DFT results

With r²SCAN+rVV10, we obtain for BiGeTe3 in P-31m, trigonal a ρ of 6.48 g cm⁻³, an energy above the lowest-energy combination of other phases of -28 meV atom⁻¹ and a crystal binding energy relative to isolated atoms of 3.01 eV/atom.
With r²SCAN+rVV10, we obtain for Nb5S8 in C2/m a ρ of 5.05 g cm⁻³.
Calculations on BaCu8P4 in I4/m, tetragonal with DFT-r2SCAN yield a ρ of 6.48 g cm⁻³, an energy above the lowest-energy combination of other phases of -33 meV atom⁻¹, a crystal binding energy relative to isolated atoms of 3.95 eV/atom and a DOS at EF of 0.29 per eV per atom.
With DFT-r2SCAN, we obtain for thorium sesquicarbide in I-43d, cubic a ρ of 10.55 g cm⁻³, an energy above the lowest-energy combination of other phases of 23 meV atom⁻¹, a crystal binding energy relative to isolated atoms of 7.31 eV/atom and a DOS at EF of 0.37 per eV per atom.
With r²SCAN+rVV10, we obtain for carbon dioxide in Fm-3m, cubic a ρ of 3.320 g cm⁻³, a mean nearest-neighbour (NN) spacing of 1.926 Å, a lattice constant a of 4.449 Å and a minimum distance from C to any other atom of 1.926 Å. As measured, CO2 (solid, Pa-3) has a density of 1.53 g/cm³ (194 K).
With DFT-r2SCAN, we obtain for NaAuHfO3 in C2/m, monoclinic a ρ of 8.94 g cm⁻³, an energy above the lowest-energy combination of other phases of 54 meV atom⁻¹ and a crystal binding energy relative to isolated atoms of 5.59 eV/atom.
Calculations on RbSn3As3 in Pnma, orthorhombic with r²SCAN+rVV10 yield a ρ of 5.27 g cm⁻³, an energy above the lowest-energy combination of other phases of -47 meV atom⁻¹ and a crystal binding energy relative to isolated atoms of 3.22 eV/atom.
With DFT-r2SCAN, we obtain for RbInS2 in I4/mcm, tetragonal a ρ of 3.966 g cm⁻³, a mean nearest-neighbour (NN) spacing of 2.726 Å, a lattice constant a of 8.074 Å, a cell parameter along the c axis of 6.792 Å and an average nearest-neighbor distance at the 10-coordinate Rb site of 3.458 Å.
With a learned potential, we obtain for amorphous SiO2–MgO–TiO2 (56 mol% SiO2, 35 mol% MgO, 9 mol% TiO2) a mass density of 2.569 g cm⁻³, a number density of atoms of 74.626 atoms/nm³ and an average cation CN of 4.341.
Calculations on LaIn3 in Pm-3m, cubic with r²SCAN+rVV10 yield a ρ of 7.55 g cm⁻³, an energy above the lowest-energy combination of other phases of 9 meV atom⁻¹, a crystal binding energy relative to isolated atoms of 3.64 eV/atom and a DOS at EF of 0.57 per eV per atom.
With r²SCAN+rVV10, we obtain for cubic N2O4 in Im-3 a ρ of 2.09 g cm⁻³, an energy above the lowest-energy combination of other phases of -66 meV atom⁻¹ and a crystal binding energy relative to isolated atoms of 3.70 eV/atom. As measured, it has a density of 1.979 g/cm³ (solid, 78 K).
Calculations on non-crystalline silicon boron oxynitride (Si0.64B0.36O0.626N0.796) with r²SCAN+rVV10 (remark: a learned potential made the glass) yield a mass density of 2.378 g cm⁻³, a Young's modulus E of 117.459 GPa, a mean coordination of the cations of 3.583, an average bond length of 1.618 Å and a formation energy of -1.693 eV/atom.
With r²SCAN+rVV10, we obtain for SrMo2O4 in P-1, triclinic a ρ of 6.37 g cm⁻³, an energy above the lowest-energy combination of other phases of 57 meV atom⁻¹ and a crystal binding energy relative to isolated atoms of 5.99 eV/atom.
Calculations on amorphous Ge13Sb9Te78 with r²SCAN+rVV10 (remark: a learned potential made the glass) yield a mass density of 5.61 g cm⁻³.
With DFT-HSE06, we obtain for SrCaMgTe3 in C2/c a ρ of 4.620 g cm⁻³, a mean nearest-neighbour (NN) spacing of 3.077 Å, a lattice constant a of 7.817 Å, a unit-cell edge length b of 13.44 Å, a cell parameter along the c axis of 7.811 Å and an angle between the a and c axes of the conventional cell of 110.4 deg.
With DFT-r2SCAN, we obtain for YScCuAg in F-43m, cubic a ρ of 6.180 g cm⁻³, a mean nearest-neighbour (NN) spacing of 2.987 Å, a lattice constant a of 6.897 Å and an average nearest-neighbor distance at the 8-coordinate Cu site of 2.987 Å.
Calculations on MnZr3N5 in P6_3/mmc, hexagonal with DFT-r2SCAN yield a ρ of 6.14 g cm⁻³, an energy above the lowest-energy combination of other phases of 80 meV atom⁻¹, a crystal binding energy relative to isolated atoms of 6.37 eV/atom and a DOS at EF of 0.05 per eV per atom.
Calculations on Mg2ZnN2 in R-3m, rhombohedral with DFT-r2SCAN yield a ρ of 3.44 g cm⁻³, an energy above the lowest-energy combination of other phases of 17 meV atom⁻¹ and a crystal binding energy relative to isolated atoms of 3.55 eV/atom.
Calculations on amorphous Zn42Ga30Sn14W14 oxide with r²SCAN+rVV10 (remark: a learned potential made the glass) yield a mass density of 5.966 g cm⁻³, a Young's modulus E of 91.2 GPa, a mean coordination of the cations of 4.76, an average bond length of 1.951 Å and a formation energy of -1.87 eV/atom.
Calculations on aluminum arsenate in I4_1md, tetragonal with DFT-r2SCAN yield a ρ of 5.12 g cm⁻³, an energy above the lowest-energy combination of other phases of 22 meV atom⁻¹ and a crystal binding energy relative to isolated atoms of 5.12 eV/atom. In experiments on AlAsO4 (trigonal, P3121), the density is 3.25 g/cm³ (298 K).
With r²SCAN+U, we obtain for CoFeAu2O4 in P2/m a ρ of 10.14 g cm⁻³ and an energy above the lowest-energy combination of other phases of 28 meV atom⁻¹.
With DFT-r2SCAN, we obtain for Y4InSi in P2_1/m, monoclinic a ρ of 5.04 g cm⁻³.
Calculations on Ti3GeO8 in Cmmm, orthorhombic with DFT-r2SCAN yield a ρ of 4.70 g cm⁻³, an energy above the lowest-energy combination of other phases of 32 meV atom⁻¹ and a crystal binding energy relative to isolated atoms of 6.31 eV/atom.
With r²SCAN+rVV10, we obtain for TaNb2Te6 in C2/m, monoclinic a ρ of 7.85 g cm⁻³, an energy above the lowest-energy combination of other phases of 10 meV atom⁻¹, a crystal binding energy relative to isolated atoms of 4.60 eV/atom and a DOS at EF of 0.35 per eV per atom.